Computed values

1. tetragonal MnFe<sub>2</sub>Al (space group I4/mmm): DFT (PBE) net moment 0.00 μB/formula unit
2. Mn4CoCu7Al4 (space group P-43m): TM (remark: another spin order may be lower) net magnetic moment 14.78 μB/formula unit
3. orthorhombic Ti<sub>3</sub>GeO<sub>8</sub> (space group Cmmm): r2SCANh magnetic moment 0.00 μB/formula unit
4. orthorhombic GaBF<sub>4</sub> (space group Pbcn): r2SCAN+rVV10 magnetic moment 0.00 μB/formula unit
5. Th2Ru6C5 (space group P4/mbm): DFT (r2SCAN) magnetic moment 0.00 μB/formula unit
6. MnFe2Ni9 (space group P4/mmm): AM05 net magnetic moment 14.32 μB per formula unit
7. cubic Gd<sub>3</sub>In<sub>5</sub>O<sub>12</sub> (space group Ia-3d): BEEF-vdW (remark: the magnetic order is undecided) net magnetic moment 21.0 μB/formula unit
8. triclinic TcSn<sub>15</sub>Ge<sub>31</sub>Si<sub>16</sub>O (space group P1): HSEsol (remark: the magnetic order is undecided) total magnetic moment 3.00 μB/formula unit
9. orthorhombic NaCr<sub>2</sub>F<sub>6</sub> (space group Pmn2<sub>1</sub>): DFT (r2SCAN) total spin moment per formula unit 7.00 μB
10. Cu2Ga2Te3Se (space group C2): r2SCAN+rVV10 net magnetic moment 0.00 μB/formula unit
11. cubic ScNbMnFe (space group F-43m): PBEsol+SOC total spin moment 0.4 μB/formula unit
12. rhombohedral Zn<sub>7</sub>Fe<sub>2</sub>O<sub>10</sub> (space group R3m): r2SCANh net magnetic moment 0.00 μB per formula unit
13. hexagonal Gd<sub>2</sub>O<sub>3</sub> (space group P-3m1): HLE17 (remark: other calculations of this phase find no net moment) net moment 14.0 μB/formula unit
14. tetragonal CeCo2P2 (space group I4/mmm, No. 139): DFT (r2SCAN) net magnetic moment 0.00 μB/formula unit
15. monoclinic InHfSbS<sub>5</sub> (space group C2/m): r2SCAN+rVV10 magnetic moment 0.00 μB per formula unit
16. orthorhombic CoZnGa (space group Pmmm): DFT (r2SCAN) total magnetic moment 0.00 μB/formula unit
17. tetragonal Tl<sub>2</sub>CuFeF<sub>6</sub> (space group I4/mmm): r2SCAN+U net magnetic moment 0.00 μB/formula unit
18. orthorhombic VO<sub>2</sub> (space group Cmcm): DFT (PBEsol) (remark: other calculations of this phase find no net moment) net magnetic moment 1.00 μB/formula unit
19. triclinic LiCoSO<sub>3</sub>F<sub>3</sub> (space group P-1): r2SCAN+U total moment μ<sub>tot</sub> 0.00 μB per formula unit
20. rhombohedral HfTe (space group R-3m): r2SCAN+rVV10 net moment per formula unit 0.00 μB
21. tetragonal TeO (space group P4<sub>2</sub>/mmc): DFT (r2SCAN) net moment 0.00 μB/formula unit
22. VMoO5 (space group P4/n): r2SCAN+D3(BJ) (remark: other calculations of this phase find no net moment) net moment per formula unit 1.00 μB
23. KBeTiS3 (space group Cmcm): DFT (r2SCAN) total spin moment 1.00 μB/formula unit
24. Ba2Os2Cu4P5 (space group I4/mmm): DFT (r2SCAN) M<sub>tot</sub> per f.u. 0.00 μ_B
25. orthorhombic Ca<sub>4</sub>La<sub>2</sub>Au<sub>2</sub>Cd (space group Immm): DFT (r2SCAN) total magnetic moment 0.00 μB per formula unit
26. tetragonal EuLiTeF (space group P4/nmm): hybrid DFT (HSE06) (remark: another spin order may be lower) total spin moment per formula unit 7.0 μB
27. mullite-type BiMn<sub>2</sub>O<sub>5</sub>: revPBE+D3 (remark: D3 may have made this false; in its own antiferromagnetic order) net magnetic moment 0.00 μB per formula unit
28. RbInW2O8 (space group C2/c): DFT (r2SCAN) net moment per formula unit 0.00 μB
29. orthorhombic Ho<sub>2</sub>CrO<sub>5</sub> (space group Pnma): r2SCANh (remark: 4f moments left out) net magnetic moment 0.00 μB/formula unit
30. MgNiFe4O8 (space group R3m): r2SCAN+U total spin moment per formula unit 12.00 μB
31. cubic perovskite SrCrO3 (space group Pm-3m): DFT (r2SCAN) total spin moment per formula unit 0.00 μB
32. Mn3Sn (space group P63/mmc): OFR2 (remark: in its own antiferromagnetic order) total magnetic moment 0.00 μB per formula unit